First-principles data

| formula | symmetry | case | functional | remark | result |
|---|---|---|---|---|---|
| La$_2$MnZnAs$_2$Se$_2$ | P$\bar{4}$m2 | - | TM | not the ground state | density of states within about 0.4 eV of the Fermi level 0.617 states/eV per atom; largest spin moment on one atom 3.347 μB |
| ordered In$_{2.5}$Ga$_{0.5}$Te$_4$ | I$\bar{4}$ | - | r2SCAN | - | density of states within about 0.4 eV of the Fermi level 0.288 states/eV per atom |
| C$_{20}$H$_{20}$AsF$_6$O$_4$S$_{12}$ | P$\bar{1}$ | pressure: 3 GPa | PBEsol+D3(BJ) | - | density of states within about 0.4 eV of the Fermi level 0.066 states/eV per atom |
| B1 cadmium oxide | - | arsenic-on-oxygen substitution ($\mathrm{As_{O}}$), site fraction 1/16 | HISS | - | density of states within about 0.4 eV of the Fermi level 0.219 states/eV per atom |
| Ni2B | I4/mcm | Ga substituting for B, 1 in 8 | HSE06 | - | density of states within about 0.4 eV of the Fermi level 0.378 states/eV per atom |
| Ti$_3$Zn$_2$Ga | C2/m | aluminum-on-gallium substitution ($\mathrm{Al_{Ga}}$), site fraction 1/6 | HSE06 | - | density of states within about 0.4 eV of the Fermi level 0.639 states/eV per atom |
| Ni3GeS2 | P63/mmc | - | rev-vdW-DF2 | - | density of states within about 0.4 eV of the Fermi level 0.832 states/eV per atom |
| Ni3Ag5 | Cmmm | spins ferromagnetic | WC | - | density of states within about 0.4 eV of the Fermi level 1.226 states/eV per atom; largest spin moment on one atom 0.270 μB |
| Ti$_5$Pd$_2$NiSi$_8$ | Pm | - | rSCAN | - | density of states within about 0.4 eV of the Fermi level 0.427 states/eV per atom |
| MoGaSb | I4mm | - | r2SCAN | - | density of states within about 0.4 eV of the Fermi level 0.194 states/eV per atom; highest zone-centre vibration of the computed cell 239.3 cm⁻¹ |
| Nb2Fe | I4/mmm | - | v2-sregTM | - | density of states within about 0.4 eV of the Fermi level 0.868 states/eV per atom; spin polarisation near the Fermi level 33.65 %; largest spin moment on one atom 1.371 μB |
| Ca3Au2Zn2Sb4 | P-3m1 | - | LDA | - | density of states within about 0.4 eV of the Fermi level 0.133 states/eV per atom |
| ScCuAgAl3 | P63/mmc | - | r2SCAN | - | density of states within about 0.4 eV of the Fermi level 0.286 states/eV per atom |
| PdNb$_2$Se$_6$ | C2/m | arsenic-on-selenium substitution ($\mathrm{As_{Se}}$) (site 2 of 3), site fraction 1/30 | HSE06+D3(BJ) | - | density of states within about 0.4 eV of the Fermi level 0.150 states/eV per atom |
| YCu3Al2 | Cmcm | neutral Y-on-Al antisite, 24-atom cell | r2SCAN | - | density of states within about 0.4 eV of the Fermi level 0.420 states/eV per atom |
| ScFeGe | I4/mmm | no spin | AM05 | - | density of states within about 0.4 eV of the Fermi level 0.635 states/eV per atom |
| Hf3N | P6322 | - | HSE06 | doubtful: the average over energy may be far from the value at the Fermi level itself, and can even change the other way | density of states within about 0.4 eV of the Fermi level 0.278 states/eV per atom |
| Nb$_5$RuCN$_5$ | P3m1 | - | WC | - | density of states within about 0.4 eV of the Fermi level 0.539 states/eV per atom |
| ordered Ta$_{0.5}$Nb$_{0.5}$C | Pm | - | LDA | - | density of states within about 0.4 eV of the Fermi level 0.345 states/eV per atom |
| Fe3Pt12Al | P4/mmm | - | r2SCAN | - | density of states within about 0.4 eV of the Fermi level 0.665 states/eV per atom; spin polarisation near the Fermi level -0.88 %; largest spin moment on one atom 3.544 μB |
| SrPd$_4$In | F$\bar{4}$3m | potassium-on-strontium substitution ($\mathrm{K_{Sr}}$), K doping level: 12.5% | BLYP | - | density of states within about 0.4 eV of the Fermi level 0.449 states/eV per atom |
| Ti$_2$MoAl$_5$ | P4/mmm | zirconium-on-titanium substitution ($\mathrm{Zr_{Ti}}$) (site 2 of 2), site fraction 1/8 | HSE03 | - | density of states within about 0.4 eV of the Fermi level 0.454 states/eV per atom |
| Ag$_2$Cu$_5$Al$_5$ | P3m1 | - | LDA | - | density of states within about 0.4 eV of the Fermi level 0.318 states/eV per atom |
| Re9C2N | P-62m | - | HSE06 | - | density of states within about 0.4 eV of the Fermi level 0.331 states/eV per atom; highest zone-centre vibration of the computed cell 697.1 cm⁻¹; energy of mixing from Re3N and Re3C in the P-6m2 structure -7.803 meV/atom |